Compound & Space group & Method & Atomic volume [Å³/atom] \\
\hline
Bi1 Mg2 O6 Sc1 & R3 & GGA-PBEsol & 11.5 \\